With DFT-r2SCAN, we obtain for Y<sub>3</sub>As<sub>2</sub>Bi (space group P-3m1) a cell volume V of 160.8 Å³, a number of formula units Z of 1 and a volume per atom of 26.80 Å³. Calculations on GaAl<sub>5</sub>P<sub>5</sub>N (space group P3m1) with GFN1-xTB (tight binding) yield a cell volume V of 242.4 Å³ and a number of atoms in the cell of 12. With r2SCAN+rVV10, we obtain for mercury(II) oxide (space group Pbcm) a cell volume V (8 atoms) of 135.5 Å³. With DFT-PBE, we obtain for Mn<sub>6</sub>PbGaC<sub>2</sub> (space group P4/mmm) a cell volume V of 118.2 Å³ and a number of formula units Z of 1. With DFT-r2SCAN, we obtain for Ho<sub>3</sub>ReO<sub>7</sub> (space group C222<sub>1</sub>) a cell volume V of 569.4 Å³ and a number of formula units Z of 4. Calculations on Sc<sub>2</sub>Ag<sub>3</sub> (space group I4/mmm) with MACE-MPA-0 (machine-learned potential) yield a cell volume V of 197.1 Å³ and a number of formula units Z of 2. With DFT-r2SCAN, we obtain for ZnWN2 (space group P63/mmc) a cell volume V of 78.62 Å³, a number of atoms in the cell of 8 and a volume per atom of 9.828 Å³. With DFT-r2SCAN, we obtain for Hf<sub>2</sub>ZrCN<sub>2</sub> (space group I4/mmm) a cell volume V (12 atoms) of 144.9 Å³.